hexagonal Cs3Nb2I9 (P6_3/mmc); r2SCAN+rVV10; Nb–Nb nearest-neighbor distance 2.77 Å; nearest-neighbour bond length d(Nb–I) 2.85 Å; nearest-neighbour bond length d(Cs–I) 3.91 Å
monoclinic Sc3PTe (P2_1/m); DFT-r2SCAN; nearest-neighbour bond length d(Sc–P) 2.61 Å; nearest-neighbour bond length d(Sc–Te) 2.99 Å
Ba8Sn2Ge (C2/m); DFT-r2SCAN; nearest-neighbour bond length d(Ba–Ge) 3.40 Å; nearest-neighbour bond length d(Ba–Sn) 3.58 Å
orthorhombic Y2CoIrAl4 (Amm2); DFT-r2SCAN; nearest-neighbour bond length d(Co–Al) 2.44 Å; nearest-neighbour bond length d(Ir–Al) 2.55 Å; nearest-neighbour bond length d(Y–Co) 2.79 Å; nearest-neighbour bond length d(Y–Ir) 2.85 Å
orthorhombic CaSc4Te6 (Cmcm); r2SCAN+rVV10; nearest-neighbour bond length d(Sc–Te) 2.88 Å; nearest-neighbour bond length d(Ca–Te) 3.12 Å
PbMg3Br8 (R-3m); r2SCAN+rVV10; nearest-neighbour bond length d(Mg–Br) 2.69 Å; nearest-neighbour bond length d(Pb–Br) 2.96 Å
trigonal LaMgPt2Al2 (P-3m1); DFT-r2SCAN; nearest-neighbour bond length d(Pt–Al) 2.54 Å; nearest-neighbour bond length d(Mg–Al) 2.82 Å; nearest-neighbour bond length d(La–Pt) 3.31 Å
C14H14Cl2Sn (C2/c); r2SCAN+rVV10; nearest-neighbour bond length d(C–H) 1.08 Å; C–C nearest-neighbor distance 1.39 Å; nearest-neighbour bond length d(Sn–C) 2.17 Å; nearest-neighbour bond length d(Sn–Cl) 2.40 Å
tetragonal Na2HI (P4/nmm); DFT-r2SCAN; nearest-neighbour bond length d(Na–H) 2.29 Å; nearest-neighbour bond length d(Na–I) 3.20 Å
triclinic CsMnS3 (P-1); r2SCAN+rVV10; S–S nearest-neighbor distance 2.06 Å; nearest-neighbour bond length d(Mn–S) 2.25 Å; nearest-neighbour bond length d(Cs–S) 3.46 Å
orthorhombic V3Ni4Si4 (Immm); DFT-r2SCAN; nearest-neighbour bond length d(Ni–Si) 2.21 Å; nearest-neighbour bond length d(V–Si) 2.59 Å
tetragonal BaPd4In4 (I4/m); DFT-r2SCAN; nearest-neighbour bond length d(Pd–In) 2.66 Å; nearest-neighbour bond length d(Ba–Pd) 3.39 Å